* CsAu$_4$ [P-6m2]: r2SCAN+rVV10 volume 33.0 Å³ per atom